DFT results

Within r2SCAN, HfWSi2C4 in P3m1 (P3m1 order with 20% unlike pairs) is found to have an a-axis lattice constant of 3.208 Å, a lattice parameter c of 11.02 Å, a crystallographic density D_x of 7.883 g cm⁻³ and an average nearest-neighbor distance of 1.954 Å.

Within r2SCAN, CNbPTi in P-6m2, #187 is found to have a Ti 3d projected DOS at the Fermi level (states/eV per Ti atom) of 0.35, a Nb 4d projected DOS at the Fermi level (states/eV per Nb atom) of 0.44, a C 2p projected DOS at the Fermi level (states/eV per C atom) of 0.036 and a P 3p projected DOS at the Fermi level (states/eV per P atom) of 0.039.

BaHgS2 in Pmc21, #26 (after r2SCAN+rVV10 structural relaxation) was studied in G0W0 from r2SCAN, plus r2SCAN's shift by spin-orbit coupling, where its calculated smallest direct band-gap energy E_g,dir equals 2.27 eV.

Within r2SCAN, Ca4In2Ga in R-3m is found to have a width of the hyperbolic region of 0.00 eV and a mean imaginary part of the interband dielectric function from 800 to 2500 nm of 36.

Within r2SCAN, K2PdF5 in P4/mmm is found to have a V/N of 18 Å³/atom.

filled skutterudite LaOs4P12 in Im-3, #204 was studied in r2SCAN, where its real permittivity ε′ at 633 nm equals 22 and its absorptive part ε_2 of the complex permittivity for 633 nm light equals 5.5.

Within r2SCAN, LiO7P2Sc in P21, #4 is found to have a m_e* of 5.60 m_0.

Fe5Ga2Si in C2/m, #12 (double counting: fixed, bands: r2scan, kelvin: 600) was studied in r2SCAN+DMFT at 600 K with a fixed double counting, where its minimum of the magnetic-ion character at the VBM and at the CBM (DMFT, 0 if gapless or if the gap is set by a wide band) equals 0.00 % and its average long-lived magnetic moment of the Fe atoms from DMFT equals 1.43 μ_B.

Cs5P3Si in Pnma, #62 was studied in r2SCAN+rVV10 and r2SCAN, where its frequency of the strongest IR mode equals 494 cm-1, its integrated intensity of the strongest infrared absorption band equals 859 km/mol, its sum of IR intensities equals 2802 km/mol and its frequency of the highest polar LO mode equals 527 cm-1.

Ga5Pt3Sc2 in Cmc21, #36 was studied in r2SCAN, where its shear modulus equals 36 GPa and its Young's modulus E equals 99 GPa.

BaCu2Ga2Y in P-3m1, #164 (-1.2% axial strain in the [1-100] direction) was studied in r2SCAN, where its electronic DOS in a window of about ±0.2 eV centered on the Fermi energy equals 0.645 states/eV per atom, its E_strain equals 0.910 meV per atom and its uniaxial stress (tension positive) equals -0.991 GPa.

Within HSE06, NbO7Sr2Ta in Cm, #8 ((001) in-plane biaxial strain of -1.5%) is found to have a calculated band-gap energy of 5.8 eV.

AlInMnTe4 in I-4, #82 was studied in r2SCAN+rVV10, where its rms vibrational amplitude of manganese in the c direction at 298 K equals 0.135 Å, its square root of the mean-square displacement (MSD) of Mn along an axis normal to c at 298 K equals 0.131 Å, its rms vibrational amplitude of indium in the c direction at 298 K equals 0.127 Å, its square root of the mean-square displacement (MSD) of In along an axis normal to c at 298 K equals 0.125 Å, its rms vibrational amplitude of aluminum in the c direction at 298 K equals 0.116 Å and its square root of the mean-square displacement (MSD) of Al along an axis normal to c at 298 K equals 0.130 Å.

Al24O40Zn3 in Cm, #8 was studied in r2SCAN, where its V/N equals 9 Å³/atom.

Within r2SCAN, Cl5Li2Sc in Cmcm, #63 is found to have a V/N of 24 Å³/atom.

NbMoS2Se2 in P-6m2 was studied in PBEsol (remark: doubtful: it includes the strain energy of another functional's geometry), where its heat of formation equals -0.9 eV per atom.

Within r2SCAN+rVV10 with HSE06 band edges, a hexagonal CdSe(11-20)/monoclinic BiVO4(010) heterostructure is found to have a hole barrier from CdSe into BiVO4 of 1.38 eV.

Within r2SCAN, pentlandite-type Co8FeS8 is found to have a V/N of 13 Å³/atom.

Within r2SCAN, C2SiTi in P3m1, #156 (at a pressure of 12 GPa) is found to have a wavenumber of the lowest-lying optical phonon at the Brillouin zone centre (negative if imaginary) of 215.1 cm-1, an average lattice thermal conductivity at 300 K of 103.2 W/m-K, a basal-plane (⊥ c) lattice thermal conductivity at T = 300 K of 121.6 W/m-K, a c-axis κ_lat at 300 K of 66.42 W/m-K and an isotopically pure lattice thermal conductivity κ_pure at 300 K, averaged over x, y and z of 110.7 W/m-K.

Cs2Ca2Br5Cl in Amm2 was studied in optB88-vdW (remark: doubtful: it includes the strain energy of another functional's geometry), where its enthalpy of mixing ΔH_mix from the P4/mbm end members CsCaCl3 and CsCaBr3 equals -0.098 meV per atom.

Within HSE06, Au2Cs3RbSb2 in Pm, #6 is found to have a calculated lowest direct bandgap of 1.635 eV.

MnNiZn in Cmcm, #63 was studied in r2SCAN, where its V/N equals 12 Å³/atom.

H8KMg2Rb3 in P-3m1, #164 was studied in r2SCAN, where its average Bader charge of Rb equals 0.82 e, its average Bader charge of K equals 0.78 e, its average Bader charge of Mg equals 1.61 e and its average Bader charge of H equals -0.81 e.

MoSi in P4/nmm, #129 was studied in r2SCAN, where its electric field gradient V_zz at Mo equals -1.05 ×10²¹ V/m², its EFG asymmetry parameter η at the Mo site equals 0.00, its magnitude of e²qQ/h at the Mo site equals 0.561 MHz, its highest ν_NQR(Mo) equals 0.168 MHz, its electric field gradient V_zz at Si equals -2.49 ×10²¹ V/m² and its EFG asymmetry parameter η at the Si site equals 0.00.